## LaCu3AlTc3O12 in P2/c
r2SCAN+U, by a search for non-collinear orders results
net magnetisation with non-collinear spins allowed: 0.65 μB per formula unit